Co3Ir4Sb in P4/mmm | r2SCAN with spin-orbit coupling, self-consistent | magnetic anisotropy constant K (r²SCAN, self-consistent) 3.44 MJ/m³ | magnetocrystalline anisotropy energy per magnetic site in r2SCAN with self-consistent spin-orbit coupling 0.789 meV
fct CoPt | r2SCAN with spin-orbit coupling, self-consistent | magnetic anisotropy constant K (r²SCAN, self-consistent) 3.99 MJ/m³ | magnetocrystalline anisotropy energy per magnetic site in r2SCAN with self-consistent spin-orbit coupling 0.665 meV